DFT results

Compound & Symmetry & expt. & Theory & Result \\
\hline
KN$_3$ & R$\bar{3}$m, No. 166 & - & mBJ & effective mass of electrons 1.83 m_e \\
ZrCl$_3$ & P$\bar{1}$, No. 2 & ZrCl3 (phase not stated): formation enthalpy -171 kcal/mol (298 K) & r2SCAN+D4 & formation energy per atom -2.08 eV/atom \\